First-principles data

Within rev-vdW-DF2, In2TaAlB8 [P6/mmm] is found to have a conventional cell volume of 135.9 Å³ and a number of atoms in the cell of 12. TiOF2 [P4/mmm] was studied in PET-OMAD-S (machine-learned potential), where its cell volume (Z = 1) equals 55.67 Å³. Within HSE03, Ta4V4Pd [Cm] is found to have a cell volume V of 279.7 Å³, a number of formula units Z of 2 and a volume per atom of 15.54 Å³. Within PET-OMAD-S (machine-learned potential), Ag3In4 [I4/mmm] is found to have a unit cell volume (Z = 2) of 298.3 Å³. Ti3ZnC [Pm-3m] was studied in PET-OMat-S (machine-learned potential), where its cell volume (Z = 1) equals 72.41 Å³ and its volume per atom equals 14.48 Å³. Within DFT-r2SCAN, WMo2Te2O15 [R3c] is found to have a unit cell volume (hexagonal axes, Z = 6) of 1468 Å³ and a volume per atom of 12.23 Å³. α-RuP4 [P21/c] was studied in r2SCAN+rVV10, where its unit cell volume (Z = 2) equals 153.9 Å³. CoPt [Pmma] was studied in HSEsol (remark: not the ground state), where its cell volume equals 54.68 Å³ and its number of formula units Z equals 2. Within DFT-HSE06, Sr2IrPtSn4 [Amm2] is found to have a conventional cell volume of 393.6 Å³ and a number of formula units Z of 2. NiTaO4 [I-4m2] was studied in DFT-PBEsol, where its unit cell volume equals 137.3 Å³ and its number of formula units Z equals 2. Fe4Pt [I4/m] was studied in DFT-r2SCAN, where its unit-cell volume equals 126.2 Å³, its number of formula units Z equals 2 and its volume per atom equals 12.62 Å³. SiGe [P3m1] was studied in DFT (LDA), where its unit cell volume equals 164.5 Å³ and its number of formula units Z equals 4.